Calculated properties

r²SCAN+rVV10 predicts that triclinic Sc2WTe5 [P-1] has a total spin moment of 0.00 μB/formula unit.
DFT-HSE06 gives rhombohedral Y5SiP3 [R3m] a magnetic moment of 0.00 μB/formula unit.